Computed values

crystal, symmetry, functional, average imaginary part of the interband relative permittivity (800–2500 nm)
B3 Sn1 Ta4, P63/mmc, r2SCAN meta-GGA, 32
Pd9 Pt1 Zn2, P4/mmm, r2SCAN meta-GGA, 62
La3 Ru2 Sn7, Cmmm, r2SCAN meta-GGA, 31
Au6 Pd1 Sn1, Amm2, r2SCAN meta-GGA, 45
Ga1 Ir1 Rh1 Y2, Imm2, r2SCAN meta-GGA, 32
Ir1 Rh1 V1, Cmcm, r2SCAN meta-GGA, 71
Sc2Pd8Te, P4/mmm, r2SCAN meta-GGA, 28
Bi1 N1 Sc2, P4/nmm, r2SCAN meta-GGA, 18